1. magnesium bismuth oxide (MgBiO₃) (R3, rhombohedral), Na atom occupying a Mg lattice site (site 2 of 2), 1/8 substitution: r2SCAN meta-GGA unit-cell parameter a 5.568 Å, length of lattice vector c 14.30 Å, mean dopant–neighbour distance over the 6 closest atoms 2.289 Å, relative change in mean atomic volume 1.523 %
2. Nb₄H₃Se₂S₆ (P6̄m2, hexagonal): r²SCAN+rVV10, from the Fermi surface average plasma frequency 0.85 eV
3. Sc-Mg-Zr compound ScMg₆Zr (P4/mmm, tetragonal): r2SCAN meta-GGA compression modulus 50 GPa
4. nickel iron chloride (NiFeCl₆) (C2/m, monoclinic): r²SCAN+U+rVV10 shifted to the HSE06 gap theoretical offset of the absorption onset above the band gap 0.71 eV, direct-transition absorption onset at α = 10 × 10⁴ cm⁻¹ 2.35 eV, direct contribution to the absorption coefficient at 589 nm 5.0 per μm, maximum theoretical PV efficiency for a 0.5-micrometer-thick absorber (direct absorption only) 14.0 %
5. CsCuMgS2 (Cmme): r²SCAN+rVV10 energy above the convex hull 3 meV/atom, cohesive energy E_c 3.80 eV atom⁻¹, theoretical density 3.74 g/cm³
6. AlZnON (Pmc2₁, orthorhombic): r²SCAN with spin–orbit coupling intrinsic Seebeck coefficient at 900 K -466 μV/K
7. barium calcium gallium telluride (Ba₂CaGaTe₅) (Cmc2₁, orthorhombic): r²SCAN+rVV10 electric field gradient V_zz at Ca -0.88 ×10²¹ V/m², EFG asymmetry parameter η at the Ca site 0.16, absolute value of eQV_zz/h at the calcium nucleus 0.864 MHz, max. NQR freq. (Ca) 0.185 MHz, electric field gradient V_zz at Ga -2.17 ×10²¹ V/m², EFG asymmetry parameter η at the Ga site 0.41
8. Mg-Mn-Rh-Al compound MgMnRh₄Al₂ (P4/mmm, tetragonal): r2SCAN meta-GGA maximum spin moment within an atomic sphere 3.82 μB
9. HfZr4N (C2/c): r2SCAN meta-GGA interband ε_2 at 0.5 eV 57, interband ε_2 at 0.75 eV 49, interband ε_2 at 1 eV 38, interband ε_2 at 1.25 eV 29, interband ε_2 at 1.5 eV 27, interband ε_2 at 2 eV 24
10. barium strontium arsenide (Ba₃SrAs) (R3̄m, rhombohedral), Rb atom occupying a Ba lattice site, 1/21 substitution: r2SCAN meta-GGA DOS near E_F (about ±0.4 eV) 1.006 states/eV per atom
11. Rb2Al2O(PO4)2 (P-1): r2SCAN meta-GGA compression modulus 30 GPa
12. UBa₂Na₂O₂S₄ (P1̄, triclinic), S vacancy, atomic position 2i: 0.32, 0.66, 0.82: r²SCAN with HSE06 band edges (remark: further charges may be stable) unpaired-spin count for q = +2 0.00, unpaired-spin count for q = +1 1
13. rubidium sodium hafnium fluoride (RbNaHfF₆) (P3̄1c, trigonal): r²SCAN shifted to the HSE06 gap direct-transition absorption onset at α = 1 × 10⁴ cm⁻¹ 9.47 eV, theoretical offset of the absorption onset above the band gap 0.22 eV, direct-transition absorption onset at α = 10 × 10⁴ cm⁻¹ 10.10 eV, direct contribution to the absorption coefficient at 589 nm 0.00 per μm, maximum theoretical PV efficiency for a 0.5-micrometer-thick absorber (direct absorption only) 0.0 %
14. barium scandium plutonium oxide (Ba₃ScPu₂O₉) (P3m1, trigonal): r²SCAN+U formation energy per atom -3.4 eV atom⁻¹
15. calcium magnesium aluminum carbide (Ca₄MgAl₁₀C₁₀) (C2/m, monoclinic): r²SCANh formation energy per atom -0.3 eV atom⁻¹
16. indium aluminum sulfide (InAlS₃) (Cmc2₁, orthorhombic): r²SCAN+rVV10 44 component of the elastic stiffness tensor in Voigt notation 4.8 GPa, 55 component of the elastic stiffness tensor in Voigt notation 31.2 GPa, 66 component of the elastic stiffness tensor in Voigt notation 14.8 GPa
17. Zr3GeO8 (I-42m): Miller's rule for second-harmonic generation (r²SCAN's χ⁽²⁾, scaled to HSE06's gap) effective NLO coefficient at 1064 nm for optimised phase-matching angles 2.13 pm/V
18. PbF3 (P-31c): HSE06+D3 total magnetic moment per atom 0.0 μB per atom
19. CdTlFI₂ (P2₁/m, monoclinic): HSE06 hybrid DFT theoretical VBM–CBM gap 3.2 eV
20. Na2In3Ge3 (P63cm): r²SCAN, from the Fermi surface average plasma frequency 2.93 eV
21. Al₂Cu₂Ag₂ZrHf (P4̄m2, tetragonal), with the lattice vectors of HfZrPd₂Cu₂Al₂: HSE06 hybrid DFT DOS near E_F (about ±0.2 eV) 0.293 states/eV per atom
22. manganese molybdenum fluoride (MnMoF₆) (R3̄, rhombohedral): r²SCAN+U formation energy per atom -2.8 eV atom⁻¹
23. amorphous Si50Ca40P10 oxide: r²SCAN+rVV10 (remark: a learned potential made the glass) mean Born charge of Ca 2.37 e, mean Born charge of O -1.72 e, mean Born charge of P 3.30 e, mean Born charge of Si 3.12 e
24. Rb2PtC2 (P-3m1), (11-20) surface, ending in Rb2PtC2 over Rb2PtC2, from the bulk band edges: HSE06 hybrid DFT surface electron affinity χ 1.2 eV
25. Mg2TeSe (P3m1), holes: HSE06 with spin–orbit coupling 300 K Seebeck coefficient when doped to 1e+18 carriers per cubic centimeter 488 μV/K, 300 K Seebeck coefficient when doped to 1e+19 carriers per cubic centimeter 293 μV/K, 300 K Seebeck coefficient when doped to 1e+20 carriers per cubic centimeter 117 μV/K, 300 K Seebeck coefficient when doped to 1e+21 carriers per cubic centimeter 23 μV/K
26. 2D heterostructure WSeTe/PtSSe: r²SCAN+rVV10 with HSE06 band edges (remark: this method failed a lab check: barrier for holes) valence band offset (PtSSe relative to WSeTe) -1.24 eV
27. 2H-WS2 (P63/mmc), In on W's site: HSE06 hybrid DFT (remark: further charges may be stable) ε(−/0) − E_v 0.45 eV, E_c − ε(−/0) 1.14 eV
28. Ca-Ir-Ga compound CaIr₂Ga₃ (Cmcm, orthorhombic): r2SCAN meta-GGA bare Drude plasma energy 3.76 eV, smallest eigenvalue of the unscreened plasma frequency tensor 3.53 eV, lowest plasmon excitation energy 14.39 eV, −ε_1/ε_2 at 633 nm 0.49, solar absorptance at zero transmittance 41 %, daylight transmittance of a 10 nm film 37 %
29. rubidium bismuth oxide (RbBiO₃) (R3̄, rhombohedral): r2SCAN meta-GGA energy above the convex hull 0.0 meV/atom, cohesive energy E_c 3.57 eV atom⁻¹, theoretical density 6.19 g/cm³, formation energy E_f calculated with spin–orbit coupling (SOC) -1.173 eV atom⁻¹
30. Dy-Cu-Sn compound DyCuSn (P6₃mc, hexagonal), CB electrons: HSE06 hybrid DFT peak thermoelectric power factor per relaxation time at 300 K 1.6 ×10¹⁰ W/(m K² s), peak thermoelectric power factor per relaxation time at 600 K 5.9 ×10¹⁰ W/(m K² s), peak thermoelectric power factor per relaxation time at 900 K 12 ×10¹⁰ W/(m K² s)
31. C₁₀H₁₀Na₂O₈S₂ (P2₁/c, monoclinic), H vacancy, 4e (0.32, 0.24, 0.87): r²SCAN+rVV10 with HSE06 band edges ε(−/0) − E_v 3.34 eV, E_c − ε(−/0) 0.41 eV
32. In₂CS (P4̄m2, tetragonal): PET-OMAD-S+D3(BJ) (machine-learned potential) (remark: without LO-TO splitting) highest Γ-point phonon frequency 577 1/cm